DFT results

We ran PBEsol on the lanthanum molybdenum oxide LaMoO4 (space group I4_1/a) and found that its unit cell volume is 332.9 Å³ and its number of formula units Z is 4.
We ran PBEsol on CaTiSeO6 (space group P312) and found that its unit cell volume (Z = 1) is 108.0 Å³ and its volume per atom is 12.00 Å³.
When the tantalum ruthenium silicide TaRu3Si2 (space group P4/mmm) is calculated with r²SCAN+D3(BJ)-ATM, the unit cell volume (Z = 1) is 80.04 Å³ and the volume per atom is 13.34 Å³.
We ran PBE on zinc-blende gallium antimonide and found that its unit cell volume is 240.1 Å³ and its number of formula units Z is 4.
When the W-Ag-Cu compound WAg2Cu (space group P4/mmm) is calculated with EAM (force field), the unit cell volume is 64.69 Å³, the number of atoms in the cell is 4 and the volume per atom is 16.17 Å³.
We ran PET-OMat-S (machine-learned potential) on MgFe2O4 (space group I41/amd) (remark: doubtful) and found that its unit cell volume is 311.9 Å³ and its number of atoms in the cell is 28.
When the Ti-Nb compound TiNb2 (space group P6_3/mmc) is calculated with HSE06, the unit cell volume is 106.7 Å³ and the number of atoms in the cell is 6.
When the W-Ni compound WNi8 (space group I4/mmm) is calculated with r²SCAN+rVV10, the unit cell volume is 195.1 Å³, the number of formula units Z is 2 and the volume per atom is 10.84 Å³.
When Cu2SiSe3 (space group Cc) is calculated with optB88-vdW, the unit cell volume (24 atoms) is 513.8 Å³.
When NaAl3As2Te2 (space group P-4m2) is calculated with r²SCAN+rVV10, the unit cell volume is 222.2 Å³, the number of atoms in the cell is 8 and the volume per atom is 27.78 Å³.
When ordered Hf0.5Ti0.5N (space group P6_3/mmc) is calculated with PET-OMAD-S (machine-learned potential), the unit cell volume (8 atoms) is 83.47 Å³.
We ran EAM (force field) on PtPd4Ag3Au (space group Imm2) and found that its unit cell volume (Z = 2) is 280.5 Å³.